Calculated properties

MgAc2O4 (I4/mmm)
functional: DFT-PBEsol
cell volume V: 201.5 Å³
number of formula units Z: 2

Ag1 Ca2 Ga3 Pd4 (P-4m2, No. 115)
functional: DFT (r2SCAN)
cell volume V: 189.4 Å³
number of atoms in the cell: 10

CeNi2In (Fm-3m)
functional: DFT (r2SCAN)
cell volume V: 280.1 Å³
number of atoms in the cell: 16

Au2Ga2SeTe3 (Fmm2)
functional: PET-MAD-S 1.6 (machine-learned potential)
remark: doubtful: it relaxed to a cell whose proportions differ from the given one's by over 8%
cell volume V: 789.4 Å³
number of formula units Z: 4

K2UO4 (I4/mmm)
functional: hybrid DFT (HSE06)
cell volume V (Z = 2): 248.6 Å³

C5 Hf2 Nb5 (P-1, No. 2)
functional: DFT (r2SCAN)
cell volume V: 159.7 Å³
number of formula units Z: 1

K1 Nd1 O2 (R-3m, No. 166)
functional: DFT-PBEsol
cell volume V (hexagonal axes, Z = 3): 202.7 Å³

Fe1 Ir4 La2 Sn3 (P-4m2, No. 115)
functional: DFT-PBEsol
cell volume V: 205.3 Å³
number of atoms in the cell: 10

Ni5 Pt1 (P2/m, No. 10)
functional: DFT-PBE
cell volume V (Z = 1): 71.07 Å³

CuGeF6 (P-1)
functional: r2SCAN+U
cell volume V (Z = 1): 92.88 Å³

CuAu-I Ga0.5Al0.5As
functional: GFN1-xTB (tight binding)
cell volume V (4 atoms): 91.24 Å³

Co3 Fe4 (R-3m, No. 166)
functional: DFT (r2SCAN)
cell volume V (hexagonal axes): 240.0 Å³
number of formula units Z: 3
volume per atom: 11.43 Å³

BaCaZn (P21/m)
functional: DFT (r2SCAN)
cell volume V: 235.0 Å³
number of atoms in the cell: 6

Cd3 Se4 Zn1 (P-43m, No. 215)
functional: r2SCAN+D3(BJ)
cell volume V: 214.0 Å³
number of formula units Z: 1
volume per atom: 26.75 Å³

F6 Fe1 Ta1 (P42/mcm, No. 132)
functional: PBE+U
cell volume V (Z = 2): 203.8 Å³
volume per atom: 12.74 Å³

C18H9BF10N2 (P-1, No. 2)
functional: r2SCAN+rVV10
cell volume V: 794.4 Å³
number of formula units Z: 2
volume per atom: 9.930 Å³

L12 LaTl3 (Pm-3m)
functional: PET-OMAD-S (machine-learned potential)
cell volume V: 111.0 Å³
number of formula units Z: 1

C4H6PtS6 (P21/c, No. 14)
functional: r2SCAN+rVV10
cell volume V: 492.3 Å³
number of formula units Z: 2

Bi1 Pd1 (Pm-3m, No. 221)
functional: DFT-PBEsol
cell volume V: 41.72 Å³
number of atoms in the cell: 2

B2 YbAu
functional: DFT (r2SCAN)
cell volume V (2 atoms): 45.18 Å³

Br1 Ca2 K1 Sb2 Te2 Y2 Zr1 (P4/nmm, No. 129)
functional: DFT (LDA)
cell volume V (Z = 2): 618.0 Å³

ZrS (P63/mmc)
functional: SevenNet-l3i5 (machine-learned potential)
cell volume V: 71.54 Å³
number of atoms in the cell: 4
volume per atom: 17.89 Å³

Sn7C (Pmm2)
functional: hybrid DFT (HSE06)
cell volume V (Z = 1): 234.6 Å³
volume per atom: 29.33 Å³

Mn6PbGe (P4/mmm)
functional: DFT-PBE
remark: not the ground state
cell volume V (8 atoms): 110.8 Å³
volume per atom: 13.85 Å³

O3 Sb1 Sc1 (R3m, No. 160)
functional: MACE-MPA-0 (machine-learned potential)
cell volume V (hexagonal axes): 231.1 Å³
number of atoms in the cell: 15
volume per atom: 15.41 Å³

Au1 Ti1 (P4/mmm, No. 123)
functional: AM05
cell volume V: 32.37 Å³
number of formula units Z: 1

zincblende magnesium sulphide
functional: WC
cell volume V (Z = 4): 185.7 Å³
volume per atom: 23.21 Å³

NbV2W9 (Immm)
functional: HSE12s
cell volume V (24 atoms): 370.1 Å³

Ba1 Ca1 O4 Sr2 (Cmmm, No. 65)
functional: MACE-MPA-0 (machine-learned potential)
cell volume V: 283.1 Å³
number of formula units Z: 2

LTT La2NiO4
functional: hybrid DFT (HSE06)
cell volume V: 380.5 Å³
number of formula units Z: 4

Ac3 H3 Li1 Na2 Sb3 (R32, No. 155)
functional: DFT-PBEsol
cell volume V (hexagonal axes, 36 atoms): 789.3 Å³

Pb1 Te2 Zn1 (P-4m2, No. 115)
functional: DFT-PBEsol
cell volume V (Z = 1): 144.1 Å³